Pb6SnSe7 [I4/mmm] was studied in GFN1-xTB (tight binding), where its cell volume (28 atoms) equals 712.5 Å³.

Co2AlSi2 [P-3m1] was studied in PW91, where its unit cell volume (5 atoms) equals 62.07 Å³ and its volume per atom equals 12.41 Å³.

FeAuNi [I4mm] was studied in HSE06, where its volume of the unit cell equals 85.02 Å³ and its number of atoms in the cell equals 6.

Within LDA, ZnTiO3 [P-1] is found to have a unit cell volume (10 atoms) of 136.1 Å³.